Within r2SCAN, 193Ir Mössbauer spectroscopy of Na$_2$Li$_3$IrO$_6$ in C2/m, #12 is found to have an Ir Mössbauer isomer shift with respect to iridium metal of 1.66 mm/s.
193Ir Mössbauer spectroscopy of Zr$_3$Co$_2$Ir in Cmmm, #65 was studied in r2SCAN, where its Ir Mössbauer isomer shift with respect to iridium metal equals 1.96 mm/s.
193Ir Mössbauer spectroscopy of LaScIr$_2$Al in I$\bar{4}$m2, #119 was studied in r2SCAN, where its Ir Mössbauer isomer shift with respect to iridium metal equals 2.04 mm/s.
193Ir Mössbauer spectroscopy of LaScZrIr$_2$ in I$\bar{4}$m2, #119 was studied in r2SCAN, where its Ir Mössbauer isomer shift with respect to iridium metal equals 2.57 mm/s.
193Ir Mössbauer spectroscopy of Y$_3$RhIr$_2$ in P4/mmm, #123 was studied in r2SCAN, where its Ir Mössbauer isomer shift with respect to iridium metal equals 1.44 mm/s.
Within r2SCAN, 193Ir Mössbauer spectroscopy of MgVRhIr in F$\bar{4}$3m, #216 is found to have an Ir Mössbauer isomer shift with respect to iridium metal of 0.91 mm/s and an Ir Mössbauer ΔE$_Q$ of 0.00 mm/s.
193Ir Mössbauer spectroscopy of RhIrO$_4$ in Cmmm, #65 was studied in r2SCAN, where its Ir Mössbauer isomer shift with respect to iridium metal equals -0.41 mm/s.
Within r2SCAN, 193Ir Mössbauer spectroscopy of Mg$_2$Ir$_2$Al in P4/mbm, #127 is found to have an Ir Mössbauer isomer shift with respect to iridium metal of 0.59 mm/s.